First-principles data

MACE-MPA-0+D3(BJ) (machine-learned potential) gives Ba3Lu2O6 (I4/mmm) a volume of the unit cell (22 atoms) of 396.5 Å³. PBE+D3(BJ) predicts that HfTi4Se10 (P-3m1) has a cell volume of 317.8 Å³, a number of atoms in the cell of 15 and a volume per atom of 21.19 Å³. r²SCAN predicts that Gd2H4S (R-3m) has a unit cell volume (hexagonal axes) of 259.3 Å³ and a number of formula units Z of 3. PET-MAD-S 1.6 (machine-learned potential) predicts that ThCr2Si2-type LaNi2As2 has a cell volume of 173.3 Å³, a number of formula units Z of 2 and a volume per atom of 17.33 Å³.